Calculated properties

r²SCAN run on Sr2ScNbO6 (space group C2/m) (remark: doubtful) finished: hole effective mass m_h* harmonically averaged over directions = 2.174 m0
LDA run on NaAgTlPO4 (space group I-4) finished: hole effective mass m_h* harmonically averaged over directions = 2.063 m0